Computed values

Calculations on the Ag-Cu-In compound Ag<sub>2</sub>CuIn<sub>9</sub> in C2/m with r²SCAN yield a volume of the unit cell of 564.8 Å³ and a number of formula units Z of 2.

With HSE, we obtain for Rb<sub>3</sub>Cr<sub>3</sub>Se<sub>5</sub>S in Cm a volume of the unit cell of 583.6 Å³ and a number of atoms in the cell of 24.

Calculations on the Zn-Pd-In compound ZnPd<sub>2</sub>In in P6<sub>3</sub>/mmc with GAM yield a volume of the unit cell of 148.8 Å³, a number of formula units Z of 2 and a volume per atom of 18.60 Å³.

Calculations on the yttrium bismuth telluride YBiTe<sub>3</sub> in P2<sub>1</sub>/m with r²SCAN+rVV10 yield a volume of the unit cell of 359.5 Å³ and a number of formula units Z of 2.